According to r2SCAN+DMFT at 600 K with no U on the anions and a fixed double counting, NdFe4Sb12 (Im-3) (remark: 4f levels left out) has a visible light transmittance of a 10 nm metal film (DMFT) of 11 %, a computed paramagnetic-state gap in the dynamical mean-field theory calculation of optical properties of 0.0 eV, an optical spectral weight ratio SW_DMFT/SW_band (0.5 eV cutoff) of 79 %, an α(5000 nm) from DMFT of 8.8 per μm, a DMFT reflectance at 5000 nm of 60 % and a flat-surface solar absorptivity calculated by DMFT of 42.6 %.

At the r2SCAN+DMFT at 600 K with a fixed double counting level, ZrFe6Ge4 (R-3m) shows a visible light transmittance of a 10 nm metal film (DMFT) of 26 %, a computed paramagnetic-state gap in the dynamical mean-field theory calculation of optical properties of 0.0 eV, an optical spectral weight ratio SW_DMFT/SW_band (0.5 eV cutoff) of 72 %, an α(5000 nm) from DMFT of 26.9 per μm, a DMFT reflectance at 5000 nm of 83 % and a flat-surface solar absorptivity calculated by DMFT of 45 %.